Computed values

orthorhombic PdF4 (100)/tetragonal SnO2 (101), lattice match 2 / r2SCAN+rVV10 / closest atomic contact across the interface 1.89 Å
hexagonal Si3N4 (10-10)/rhombohedral NaInS2 (10-14) / r2SCAN+rVV10 / interfacial work of separation 1.44 J/m^2 / closest atomic contact across the interface 2.10 Å / interface dipole potential step ΔV 0.196 eV